First-principles data

Crystal & Space group & Case & Theory & Result \\
\hline
AuIn3O6 & #2 & - & DFT (r2SCAN) & vib. free energy (50 K) 61 meV per atom; vib. free energy (100 K) 59 meV per atom; vib. free energy (200 K) 49 meV per atom; vib. free energy (298 K) 30 meV per atom; vib. free energy (600 K) -62 meV per atom; vib. free energy (1000 K) -242 meV per atom \\
LaCuTeS & P21/c & F on S's site & r2SCAN with HSE06 band edges & (+/0) charge transition level above the VBM 1.05 eV; (+/0) charge transition level below the CBM 0.01 eV \\
Ba7Sb3O2 & #139 & - & r2SCAN+rVV10 & color coordinate L* 62; a* (CIELAB colour) -4; yellowness (b*) -2; CIELAB chroma 5 \\
perovskite Ti3AlC & - & - & OFR2 & computed bandgap 0.00 eV \\
Pd6Au5Ge(1 2 1) & #71 & - & DFT (r2SCAN) & E_vac − EF 4.93 eV \\
SrGa12O19 & #194 & - & DFT (r2SCAN) & ΔE_hull 0.0 meV per atom; cohesion energy 4.98 eV per atom; ρ 6.15 g/cm3 \\
maricite-type AgMgVO4(1 0 1) & - & terminated by O (out of Ag2VO), with 2 O, Ag2V (out of Ag2VO) and V beneath & DFT (r2SCAN) & E_surf 0.83 J/m² \\
CoNi8Rh4 & #12 & - & DFT (r2SCAN) & bulk modulus K 223 GPa \\
Ca2YO3 & #164 & - & r2SCAN+D3(BJ)-ATM & computed bandgap 0.00 eV \\
Ti3VGe2C2 & #156 & - & DFT (r2SCAN) & electric field gradient (EFG) Vzz at vanadium nuclei -0.37 ×10²¹ V/m²; (Vxx − Vyy)/Vzz at the V site 0.00; magnitude of e²qQ/h at the V site 0.471 MHz; highest nuclear quadrupole resonance frequency of vanadium 0.101 MHz \\
theta-Fe4Al13 & #12 & - & optB88-vdW & ΔHf -0.35 eV per atom \\
HgZn4SSe4 & R3m & - & SOGGA & atomic volume 22.7 Å^3/atom \\
La11Mg9Co4 & #65 & - & DFT (r2SCAN) & La 5d partial density of states at the Fermi level per eV per La atom 1.04; La 4f partial density of states at the Fermi level per eV per La atom 0.084; Co 3d partial density of states at the Fermi level per eV per Co atom 0.23 \\
BiGa2S4 & #126 & at 600 K & DFT (r2SCAN) & lattice thermal conductivity 2.2 W/(m K); isotopically pure lattice thermal conductivity 2.3 W/(m K); lattice thermal conductivity κL for 100 nm grains 1.6 W/(m K); thermal diffusivity of the lattice 1.4 mm²/s; ρc_v 1.62 MJ/(m³ K); specific-heat-weighted anharmonic phonon linewidth in percent of frequency 4.1 \\
GeSb2Te4(0001) [R-3m]/SrZn2As2(0001) [P-3m1] & - & - & r2SCAN+rVV10 & interfacial work of separation 0.49 J/m²; d_min (film–substrate) 2.85 angstrom \\
ScIn3S6 & I41/amd & - & r2SCANh & computed minimum direct band gap 1.93 eV; computed energy gap including spin-orbit interaction 1.86 eV; ρ 4.10 g/cm3; E_hull (compound itself excluded from the hull) 22 meV per atom \\
Bi6WO12 & R-3 & - & r2SCAN+rVV10 & one-dimensional rms displacement of Bi atoms at 0 K 0.031 angstrom; one-dimensional rms displacement of W atoms at 0 K 0.028 angstrom; one-dimensional rms displacement of O atoms at 0 K 0.063 angstrom \\
NiGe2P3 & #44 & - & DFT (r2SCAN) & ⟨ε2^inter⟩ (800–2500 nm) 15 \\
Cs3K3Pd2PtC6 & #5 & - & DFT (r2SCAN) & bulk modulus K 36 GPa \\
Zr7MoB16 & P6/mmm & - & DFT (r2SCAN) & bulk modulus K 250 GPa \\
Co2TiSi & Fm-3m & - & optB88-vdW & spin magnetic moment μS on the cobalt atom 1.01 μB; spin magnetic moment μS on the titanium atom 0.01 μB \\
ThPd5Cd2 & #139 & - & DFT (r2SCAN) & magnetization M 0.00 μB per atom \\
TlSbSiSe4 & P21/m & - & r2SCAN+rVV10 & n(Si 3p) per atom summed over filled states 2.3; n(Se 4p) per atom summed over filled states 4.5; Se 4p-band center vs. VBM (occupied states) -2.29 eV \\
Rb2KF6 & #6 & - & DFT (r2SCAN) & cohesion energy 2.84 eV per atom; ρ 3.01 g/cm3 \\